First-principles data

* Cu2MgS2 (P-3m1), electrons: HSE06 + spin-orbit coupling Seebeck coefficient at 600 K (doping 1e+18 per cm³) -376 μV/K, Seebeck coefficient at 600 K (doping 1e+19 per cm³) -189 μV/K, Seebeck coefficient at 600 K (doping 1e+20 per cm³) -62 μV/K
* ScCuSi2 (Cmcm): r2SCAN meta-GGA reflectance (450 nm) 54 %, reflectance (550 nm) 56 %, reflectance (633 nm) 56 %, reflectance (650 nm) 57 %
* Ag2 In2 S1 Te3 (C2), holes: r2SCAN + spin-orbit coupling (remark: The undoped crystal's own electrons and holes change the coefficient by 10 μV/K or more up to 10¹⁸ per cm³ at 600 K and up to 10¹⁹ at 900 K, and the second set's often at heavier doping and lower temperature too. Those values, of which some even have their sign reversed, hang on the gap, and on giving electrons and holes the same relaxation time. r2SCAN usually makes a gap too narrow. HSE06 gives these bands a gap of 0.94 eV) highest power factor over relaxation time (300 K) 5.7 ×10¹⁰ W/(m K² s), highest power factor over relaxation time (600 K) 18 ×10¹⁰ W/(m K² s), highest power factor over relaxation time (900 K) 31 ×10¹⁰ W/(m K² s)
* Bi5Sb7 (Cm): r2SCAN+rVV10 nearest neighbours (Sb–Sb) 2.91 Å, nearest neighbours (Bi–Sb) 2.99 Å
* Cu1 O1 Se1 Y1 (P4/nmm), yttrium-site zirconium (Zr_{Y}): r2SCAN with HSE06 band edges transition level above valence band (+1/0) 1.79 eV, transition level below conduction band (+1/0) 0.64 eV, transition level above valence band (0/-1) 1.96 eV, transition level below conduction band (0/-1) 0.47 eV
* V3Zn3C (Fd-3m): r2SCAN meta-GGA interband ε2 (0.5 eV) 69, interband ε2 (0.75 eV) 47, interband ε2 (1 eV) 42, interband ε2 (1.25 eV) 37, interband ε2 (1.5 eV) 33, interband ε2 (2 eV) 17
* F4 K1 O1 V1 (P21/c): r2SCAN meta-GGA field gradient Vzz (K) -0.99 ×10²¹ V/m², field gradient's asymmetry (K) 0.32, quadrupole coupling size (K) 1.44 MHz, highest NQR line (K) 0.733 MHz, field gradient Vzz (V) 1.73 ×10²¹ V/m², field gradient's asymmetry (V) 0.59
* filled skutterudite GdFe4P12: r2SCAN meta-GGA absorption of a small sphere in water (400 to 700 nm) 4.9 μm²/μm³, absorption of a small sphere in water (700 to 1350 nm) 1.2 μm²/μm³
* tin(IV) iodate (P-1): r2SCAN+rVV10 energy above hull 4 meV/atom, cohesive energy 3.14 eV/atom, density 5.21 g/cm³, formation energy with spin-orbit coupling -0.562 eV/atom
* Y4AuTe3 (Cmmm): r2SCAN+rVV10 states at Fermi level with spin-orbit coupling 0.57 per eV per atom
* Ba3Ag11 (Immm): r2SCAN meta-GGA states at the Fermi level 0.31 per eV per atom
* B1 Be1 N3 Si1 (C222): HSE06 hybrid DFT theoretical band gap 4.71 eV
* Cs2Hg3Se4 (Ibam): r2SCAN+rVV10 (remark: without LO-TO splitting) top optical phonon 240 cm⁻¹
* gold indium gallium telluride Au2InGaTe4 (I-42m): PET-OMAD-S (machine-learned potential) (remark: without LO-TO splitting) top optical phonon 196 cm⁻¹
* Nb4Cr3Ru (Pmmm): r2SCAN meta-GGA mean Bader charge (Nb) 0.57 e, mean Bader charge (Cr) -0.29 e, mean Bader charge (Ru) -1.40 e
* Tl2GaVCl6 (P-1): r2SCAN+U+rVV10 shifted to the HSE06 gap theoretical onset above band gap 0.06 eV, onset of direct absorption at 10 per μm 3.48 eV, direct absorption at 589 nm 0.53 per μm, efficiency of an ideal solar cell 0.5 μm thick by direct absorption 16.2 %